Computed values

We ran r²SCAN on Na15SnGe8P (space group Cmcm) and found that its r2SCAN gap without the coupling is 0.22 eV.
We ran r²SCAN on PaCeAsN$_2$ (space group I4mm, no. 107) and found that its r2SCAN gap without the coupling is 0.41 eV.
We ran r²SCAN on Hf$_{15}$SiO$_{32}$ (space group P1, no. 1) and found that its r2SCAN gap without the coupling is 4.89 eV.
We ran r²SCAN on SbO2F (space group Pnna) and found that its r2SCAN gap without the coupling is 2.43 eV.